First-principles data

crystal, symmetry, system, functional, cell volume per atom [Å3/atom]
V2AlC MAX phase, P63/mmc, -, BEEF-vdW, 12
tetragonal ScHf4NbSi4, "P4/m, #83", -, r2SCAN meta-GGA, 18
Ca2Si3O8, C2/m, +1% biaxial strain in the (001) plane, PET-OMat-S (machine-learned potential), 11
monoclinic In2HfO5, "P2_1/c, #14", -, r2SCAN meta-GGA, 13